DFT results

Cu6ZnSi (P-6m2) | r2SCAN meta-GGA (remark: metallic, and in good metals electrons carry most of the heat) | κel at 300 K from the Wiedemann–Franz relation 110 W m⁻¹ K⁻¹ | ratio of bulk modulus to shear modulus 3.09 | longitudinal sound velocity vL 5.21 km s⁻¹ | transverse speed of sound 2.48 km s⁻¹ | average acoustic velocity 2.78 km s⁻¹ | Debye temperature TD 365 K | κ_min 1.1 W m⁻¹ K⁻¹
tetragonal CaTaIr2Al (I-4m2) | DFT-LDA | density of states N(E) averaged over approximately EF ± 0.2 eV 0.666 states/eV per atom
BaAg2As2 (I4/mmm), +0.8% uniaxial strain along [001] | r2SCAN meta-GGA | reflectance at 589 nm 38.15 % | n(589 nm) 2.939 | 589 nm extinction coefficient 1.868 | n(193 nm) 1.389 | 193 nm extinction coefficient 1.791
hexagonal Ba2Au6Si3 (P-62m) | r2SCAN meta-GGA | imaginary dielectric function ε2 (interband only) at 3 eV 9.4 | imaginary dielectric function ε2 (interband only) at 5 eV 5.8
cubic Ta3Ni20B6 (Fm-3m) | r2SCAN meta-GGA | R at λ = 450 nm 50 % | R at λ = 550 nm 56 % | R at λ = 633 nm 60 % | R at λ = 650 nm 60 %
orthorhombic Nb3Mo3NiAl (Pmm2) | PET-OMat-S (machine-learned potential) (remark: without LO-TO splitting) | highest phonon wavenumber at q = 0 (without LO–TO splitting) 335 cm-1
rhombohedral Ni5Nb(PO4)6 (R3) | r2SCAN+U | effective mass of holes in the a–b plane 31 m0
orthorhombic Mo4Co2CuNi (Pmm2), m/n superlattice, m = 2, n = 2 | PET-OMat-S (machine-learned potential) | enthalpy of formation 0.08 eV per atom
tetragonal Li4Pt2CdZn (P-4m2) | r2SCAN meta-GGA | imaginary dielectric function ε2 (interband only) at 3 eV 7.5 | imaginary dielectric function ε2 (interband only) at 5 eV 3.3
orthorhombic CdBeSe2 (Pmc21), temperature: 300 K | r2SCAN meta-GGA | intragrain lattice thermal conductivity along a for a grain size of 100 nm 5.6 W m⁻¹ K⁻¹ | κL along b in a single 100 nm grain 3.0 W m⁻¹ K⁻¹ | c-axis κph within one 100 nm crystallite 2.9 W m⁻¹ K⁻¹
tetragonal BaZn2Bi2 (I4/mmm), +1.5% [110] uniaxial strain, lateral dimensions fixed | BEEF-vdW | density of states N(E) averaged over approximately EF ± 0.2 eV 0.288 states/eV per atom | uniaxial stress (+ tensile, − compressive) 0.667 GPa
CoNiSi4 (P4/mmm), (001) surface, ending in half a plane of Ni over 2 Si | r2SCAN meta-GGA | surface formation energy 2.21 J/m²
Y2ScMgN (P4/mmm) | r2SCAN meta-GGA | unscreened intraband plasma energy 2.45 eV | lowest principal unscreened plasma frequency 2.39 eV | solar absorptance αs (opaque) 54 % | visible light transmittance of a 10 nm film 31 % | width of the energy range where the principal components of Re ε differ in sign 0.00 eV
monoclinic Ca2Mn2C2N (C2/m) | HSE06 hybrid DFT | computed E_gap 0.00 eV
trigonal TaCrC (P3m1), biaxial ε∥ = +0.75%, (11-20) plane | r2SCAN+SOC | density of states N(E) averaged over approximately EF ± 0.2 eV 0.437 states/eV per atom | average vF 3.956 10⁵ m/s
orthorhombic ordered Zr2.5Ti2.5Ge3 (Amm2) | r2SCAN meta-GGA | G 87.1 GPa | Young's modulus (Y) 215 GPa | Poisson ratio 0.23 | ρ 6.60 g/cm3 | modulus of hydrostatic compression 135 GPa | universal anisotropy index (5G_V/GR + KV/KR − 6) 0.20
wurtzite beryllium oxide (P63mc), phosphorus incorporated on the oxygen sublattice, 2.78% P doping | r2SCAN meta-GGA | length of lattice vector a 2.716 angstrom | c 4.425 angstrom | mean dopant–neighbour distance over the 4 closest atoms 1.971 angstrom | lattice volume change on a per-atom basis 3.164 %
Cu2Sb-type MnAlGe (P4/nmm), +2% uniaxial strain along [001], other dimensions held | SevenNet-0 (machine-learned potential) | frequency of the lowest Γ-point optical mode (negative values denote imaginary frequencies) 86.72 cm-1
monoclinic Ag2Zn2Al3 (C2/m) | r2SCAN meta-GGA | DOS(EF) 0.26 per eV per atom
HfSiO4 (I41/amd), As migration by the interstitial mechanism, zircon-type, charge +3 | HSE06 hybrid DFT | 3D migration barrier 1.42 eV
ν-dysprosium borate | r2SCAN meta-GGA | centre of the most intense infrared absorption band 1360 cm-1 | IR intensity of the most intense mode 924 km/mol | total integrated IR intensity 4405 km/mol | largest ωLO among the polar modes 1486 cm-1
R-3c TeO3(10-11) on P2/c NiWO4(010) | r2SCAN+rVV10 | minimum distance across the interface d_min 1.89 angstrom | interfacial dipole 1.93 eV
tetragonal BaYMn4P4 (P4/mmm), pressure: 3 GPa | PBEsol+SOC | magnetic moment per atom 0.53 μ_B/atom
HfGe2 (Cmcm), -2% uniaxial strain along [001] | DFT (PBEsol) | frequency of the lowest Γ-point optical mode (negative values denote imaginary frequencies) 77.78 cm-1